DFT results

Compound, Space group, System, Theory, Result
intermetallic Ho₂Al, "Pnma, No. 62", -, DFT (r2SCAN), reflectivity at 450 nm 48 %; reflectivity at 550 nm 52 %; reflectivity at 633 nm 52 %; reflectivity at 650 nm 53 %
intermetallic Ti₂NbV₂Fe, "C2/m, No. 12", -4.5% (100) biaxial strain, DFT (PBEsol), frequency of the lowest Γ-point optical mode (negative values denote imaginary frequencies) 123.7 cm⁻¹
intermetallic Y₂CuAl₃, "P6₃/mmc, No. 194", -, DFT (r2SCAN), unscreened Drude plasma frequency ħω_p 3.88 eV; unscreened plasma energy (minimum over polarisation directions) 3.80 eV; lowest plasmon frequency 14.48 eV; quasi-static Q_LSPR (−ε1/ε2) at 633 nm 0.01; solar absorptance αs (opaque) 42 %; VLT (10 nm film) 23 %
intermetallic Sc₂TiPd₅, "Pbam, No. 55", -, DFT (r2SCAN), absorptive part of the interband relative permittivity at 3 eV 13; absorptive part of the interband relative permittivity at 5 eV 11